{"formula": "cubic Laves phase TaCr₂", "xc": "rMS-RPBEl", "unit cell volume (24 atoms) [Å³]": 324.6}
{"formula": "NbIr₈", "sg": "I4/mmm", "xc": "PET-OMAD-S (machine-learned potential)", "cell volume V [Å³]": 257.4, "number of formula units Z": 2}
{"formula": "Ga₂ScIn₃N₆", "sg": "P1", "xc": "HSE", "unit-cell volume (12 atoms) [Å³]": 166.2}
{"formula": "ordered Hf₀.₄Zr₀.₆Se₂", "sg": "R-3m", "xc": "GGA-PBE", "unit cell volume (hexagonal axes) [Å³]": 1005, "number of atoms in the cell": 45, "volume per atom [Å³]": 22.33}